{"formula": "antiperovskite Sc3SnC", "xc": "r²SCAN", "total spin moment per formula unit [μB]": 0.00}
{"formula": "orthorhombic O6 W1 Y2", "sg": "#19", "xc": "r²SCAN", "total spin moment per formula unit [μB]": 0.00}
{"formula": "orthorhombic Ni1 Pt2 Si3", "sg": "#19", "xc": "r²SCAN", "total spin moment per formula unit [μB]": 0.00}
{"formula": "orthorhombic Ce2 Li1 Rb1 S4", "sg": "#63", "xc": "r²SCAN+rVV10", "total spin moment per formula unit [μB]": 0.00}
{"formula": "rhombohedral Cl6 Li2 Tc1", "sg": "#148", "xc": "r²SCAN+rVV10", "total spin moment per formula unit [μB]": 0.00}
{"formula": "tetragonal Bi1 Sb1", "sg": "#123", "xc": "vdW-DF-cx", "total spin moment per formula unit [μB]": 0.00}
{"formula": "triclinic As31 Mg8 Sb1 Si16 Zn8", "sg": "#1", "xc": "r²SCANh", "total spin moment per formula unit [μB]": 0.00}
{"formula": "rhombohedral Al3 O6 Ti1", "sg": "#146", "xc": "PW91", "remark": "another spin order may be lower", "total spin moment per formula unit [μB]": 1.0}
{"formula": "monoclinic F4 V1", "sg": "#14", "xc": "optB86b-vdW", "remark": "other calculations of this phase find no net moment", "total spin moment per formula unit [μB]": 1.0}
{"formula": "Co3InSn2", "sg": "P6/mmm", "xc": "PBEsol", "remark": "the magnetic order is undecided", "total spin moment per formula unit [μB]": 0.87}
{"formula": "orthorhombic C2 Co1 Lu1", "sg": "#38", "xc": "BEEF-vdW", "total spin moment per formula unit [μB]": 0.00}
{"formula": "orthorhombic Al1 Mg1 Rh1", "sg": "#44", "xc": "PBEsol", "total spin moment per formula unit [μB]": 0.00}
{"formula": "Ca3In2N3", "sg": "I4/mmm", "xc": "r²SCAN", "remark": "the magnetic order is undecided", "total spin moment per formula unit [μB]": 0.51}
{"formula": "orthorhombic Na1 Nb2 O6 Rb1", "sg": "#38", "xc": "r²SCAN", "total spin moment per formula unit [μB]": 0.00}
{"formula": "trigonal Fe1 Mn1 Ni9 Pt1", "sg": "#156", "xc": "PBEsol", "remark": "another spin order may be lower", "total spin moment per formula unit [μB]": 11.81}
{"formula": "tetragonal Ba2 Bi1", "sg": "#139", "xc": "r²SCAN+rVV10", "total spin moment per formula unit [μB]": 0.00}
{"formula": "Ca7CuPt2O12", "sg": "C2", "xc": "r²SCAN", "total spin moment per formula unit [μB]": 1.00}
{"formula": "orthorhombic Ge1 Ni5", "sg": "#67", "xc": "PBEsol", "remark": "other calculations of this phase find no net moment", "total spin moment per formula unit [μB]": 0.58}
{"formula": "tetragonal Cl2 Lu1 O2 Y1", "sg": "#99", "xc": "r²SCAN+rVV10", "total spin moment per formula unit [μB]": 0.00}
{"formula": "orthorhombic Pa1 Pt2 Y1", "sg": "#59", "xc": "PBEsol", "total spin moment per formula unit [μB]": 0.00}
{"formula": "monoclinic Al3 Ca2 Cu7", "sg": "#10", "xc": "r²SCAN", "total spin moment per formula unit [μB]": 0.00}
{"formula": "orthorhombic Co2 Ga1 Lu6", "sg": "#71", "xc": "r²SCAN", "total spin moment per formula unit [μB]": 0.00}
{"formula": "BaCoTe3", "sg": "Pnma", "xc": "r²SCAN", "total spin moment per formula unit [μB]": 0.00}
{"formula": "monoclinic Al1 F6 Li3", "sg": "#12", "xc": "r²SCAN", "total spin moment per formula unit [μB]": 0.00}